DFT results

formula; symmetry; case; functional; remark; result
titanite-type CaAlTaO5; -; La-for-Ca substitution, in the growth regime where the defect forms most readily; r²SCAN with HSE06 band edges; further charges may be stable; "defect formation energy of the +1 charge state for EF at the valence band edge -4.18 eV; defect formation energy of the 0 charge state for EF at the valence band edge 0.62 eV"
Ag2HgGeTe3S; Cm; S vacancy, in the growth regime where the defect forms most readily; r²SCAN+rVV10 with HSE06 band edges; further charges may be stable; defect formation energy of the 0 charge state for EF at the valence band edge 1.13 eV
Li5TaO5; C2/m; Co on Li's site, site 4i at 0.29 0 0.15, in the growth that favours it most; r²SCAN with HSE06 band edges; -; defect formation energy of the -2 charge state for EF at the valence band edge 11.44 eV
YPS; Pnma; N on S's site, site 4c at 0.01 0.25 0.32, in the growth that favours it most; r²SCAN with HSE06 band edges; further charges may be stable; "defect formation energy of the +1 charge state for EF at the valence band edge 3.54 eV; defect formation energy of the -1 charge state for EF at the valence band edge 2.82 eV"
Ag3P11; Cm; O-for-P substitution, 2a position (0.81, 0, 0.04), optimal growth conditions for forming this defect; r²SCAN with HSE06 band edges; -; "defect formation energy of the +1 charge state for EF at the valence band edge 1.03 eV; defect formation energy of the 0 charge state for EF at the valence band edge 1.94 eV; defect formation energy of the -1 charge state for EF at the valence band edge 2.54 eV"
La3InO6; Cmc21; Sn on In's site, in the growth that favours it most; r²SCAN with HSE06 band edges; -; "defect formation energy of the +1 charge state for EF at the valence band edge -2.52 eV; defect formation energy of the -1 charge state for EF at the valence band edge 3.97 eV"
AgSbF6; Ia-3; F vacancy, in the growth that favours it most; r²SCAN with HSE06 band edges; -; "defect formation energy of the +1 charge state for EF at the valence band edge -0.22 eV; defect formation energy of the 0 charge state for EF at the valence band edge 1.40 eV; defect formation energy of the -1 charge state for EF at the valence band edge 3.53 eV"
Hf2N2S; Immm; H interstitial defect, in the growth regime where the defect forms most readily; r²SCAN with HSE06 band edges; -; "defect formation energy of the +1 charge state for EF at the valence band edge -0.38 eV; defect formation energy of the -1 charge state for EF at the valence band edge 3.67 eV"
Sr3Ge2B6O16; P-1; Li-for-Sr substitution, 1a position (0, 0, 0), optimal growth conditions for forming this defect; r²SCAN with HSE06 band edges; further charges may be stable; "defect formation energy of the +1 charge state for EF at the valence band edge 2.63 eV; defect formation energy of the 0 charge state for EF at the valence band edge 1.98 eV; defect formation energy of the -1 charge state for EF at the valence band edge 3.92 eV"
hexagonal gallium monophosphide; -; C-for-P substitution, in the growth regime where the defect forms most readily; r²SCAN with HSE06 band edges; -; "defect formation energy of the 0 charge state for EF at the valence band edge 2.19 eV; defect formation energy of the -1 charge state for EF at the valence band edge 2.25 eV"
Y4GeO8; Pnma; Ge vacancy, in the growth regime where the defect forms most readily; r²SCAN with HSE06 band edges; -; defect formation energy of the -4 charge state for EF at the valence band edge 12.31 eV
ordered Ba0.5Sr0.5TiO3; I4mm; Ti vacancy, in the growth regime where the defect forms most readily; r²SCAN with HSE06 band edges; By its imaginary polar vibration the perfect crystal would distort at 0 K, and these numbers are for the undistorted form; "defect formation energy of the +2 charge state for EF at the valence band edge 3.38 eV; defect formation energy of the +1 charge state for EF at the valence band edge 3.98 eV; defect formation energy of the 0 charge state for EF at the valence band edge 4.94 eV; defect formation energy of the -1 charge state for EF at the valence band edge 6.10 eV; defect formation energy of the -2 charge state for EF at the valence band edge 7.93 eV; defect formation energy of the -4 charge state for EF at the valence band edge 9.16 eV"
ordered Mg0.25Hg0.25Cd0.5S; I-42m; Ni-for-Mg substitution, in the growth regime where the defect forms most readily; r²SCAN+rVV10 with HSE06 band edges; -; "defect formation energy of the +1 charge state for EF at the valence band edge -0.15 eV; defect formation energy of the 0 charge state for EF at the valence band edge 0.47 eV; defect formation energy of the -1 charge state for EF at the valence band edge 2.63 eV; defect formation energy of the -2 charge state for EF at the valence band edge 5.67 eV"
CuHg2AlTe4; Pmn21; H interstitial defect, in the growth regime where the defect forms most readily; r²SCAN+rVV10 with HSE06 band edges; -; "defect formation energy of the +1 charge state for EF at the valence band edge 1.24 eV; defect formation energy of the -1 charge state for EF at the valence band edge 2.24 eV"
Ga7BN8; Cm; Tm-for-Ga substitution, Wyckoff position 4b at (0.34, 0.24, 0.17), most favourable chemical potential limit for the defect; r²SCAN with HSE06 band edges; further charges may be stable; "defect formation energy of the +2 charge state for EF at the valence band edge 1.01 eV; defect formation energy of the 0 charge state for EF at the valence band edge 1.54 eV; defect formation energy of the -1 charge state for EF at the valence band edge 5.25 eV; defect formation energy of the -2 charge state for EF at the valence band edge 8.70 eV"
NaPbB5O9; P21/c; Dy-for-Na substitution, in the growth regime where the defect forms most readily; r²SCAN with HSE06 band edges; further charges may be stable; "defect formation energy of the +2 charge state for EF at the valence band edge -4.66 eV; defect formation energy of the +1 charge state for EF at the valence band edge -0.11 eV; defect formation energy of the 0 charge state for EF at the valence band edge 4.70 eV"